[PBEsol] LaAgSi2 (Cmcm): magnetic moment = 0.00 μB per formula unit
[N12] Ni3Co2RuTa2 (Amm2, #38): magnetic moment = 0.00 μB per formula unit
[r²SCAN] Ti8CoGa2 (Immm): magnetic moment = 0.00 μB per formula unit
[mBEEF] Cu3Mo (Pm-3n, #223) (remark: another spin order may be lower): magnetic moment = 2.97 μB per formula unit